DFT results

| formula | space group | system | theory | Λ$_{median}$ of heat-carrying phonons [nm] | median heat-carrier speed [km s⁻¹] | median phonon lifetime (heat-carrying modes) [ps] |
|---|---|---|---|---|---|---|
| AgLa₃S₇Sn | No. 173 | 300 K | r2SCAN | 36 | 2.2 | 16 |
| Mg$_2$SnSiP$_4$ | #82 | 600 K | r2SCAN | 96 | 3.1 | 28 |
| CrSbS4 | C2/m | at 300 K | r²SCAN+rVV10 | 98 | 3.3 | 22 |
| Mn$_3$Cr$_3$O$_8$ | #12 | 300 K | r²SCAN+U | 100 | 3.7 | 24 |
| pyrite-type zinc peroxide | - | 300 K | r2SCAN | 49 | 3.4 | 17 |
| LaPtO$_3$ | #57 | 300 K | r2SCAN | 32 | 2.2 | 13 |
| Mn2GeO4 | Pbam | at 600 K | r²SCAN+U | 8.7 | 3.5 | 2.0 |
| cubic perovskite BaNbO$_3$ | - | 600 K | r2SCAN | 8.3 | 3.2 | 4.3 |
| Sr$_2$LaBiO$_6$ | #14 | 300 K | r2SCAN | 26 | 2.6 | 6.9 |
| Ba3LaScS6 | R-3c | at 300 K | r²SCAN+rVV10 | 37 | 2.5 | 15 |
| ZnInON | #26 | 300 K | r2SCAN | 120 | 2.5 | 35 |
| Ba$_2$SnTe$_2$S$_2$ | #11 | 300 K | r²SCAN+rVV10 | 14 | 1.6 | 7.8 |
| stannite-type copper cobalt tin sulfide | - | 600 K | r2SCAN | 68 | 2.4 | 26 |
| AgCd2GaS4 | I-42m | at 300 K | r2SCAN | 69 | 1.9 | 31 |
| Zn$_2$Ge$_2$AsP$_3$ | #5 | 300 K | r2SCAN | 360 | 3.1 | 110 |
| AgAsO$_4$ | #15 | 300 K | r2SCAN | 42 | 2.5 | 16 |
| YZrO$_3$ | #5 | 300 K | r2SCAN | 31 | 3.6 | 7.7 |
| La2ScAlS6 | P21/c | at 300 K | r2SCAN | 27 | 2.6 | 9.8 |
| Rb$_2$CaP$_2$O$_6$ | #166 | 600 K | r2SCAN | 2.2 | 2.4 | 1.1 |
| Zr$_2$ON$_2$ | #139 | 300 K | r2SCAN | 120 | 4.1 | 27 |
| B2SO6 | Ibam | at 300 K | r2SCAN | 14 | 4.3 | 3.0 |
| AgCuCdGeSe$_4$ | #82 | 300 K | r²SCAN+rVV10 | 19 | 1.7 | 11 |
| Sr$_2$TcO$_4$ | #139 | 300 K | r2SCAN | 22 | 3.3 | 6.6 |
| La3MoO7 | P212121 | at 300 K | r²SCAN+U | 23 | 2.7 | 7.8 |
| YMnGeO$_5$ | #2 | 300 K | r²SCAN+U | 15 | 3.1 | 4.7 |
| AgCuCr4Se8 | F-43m | at 300 K | r2SCAN | 85 | 1.9 | 33 |
| Er$_3$NiGaS$_7$ | #173 | 300 K | r2SCAN | 39 | 2.2 | 14 |
| InOCl | Pmmn | at 300 K | r²SCAN+rVV10 | 40 | 2.6 | 16 |
| AuCrS₂ | No. 166 | 600 K | r2SCAN | 29 | 3.0 | 11 |
| pentatitanium trisilicide | #193 | 300 K | r2SCAN | 54 | 4.2 | 14 |
| lithium scandium pyrophosphate | #4 | 600 K | r2SCAN | 15 | 3.4 | 3.8 |
| La(CN2)Br | P21/m | at 600 K | r2SCAN | 8.7 | 2.4 | 3.6 |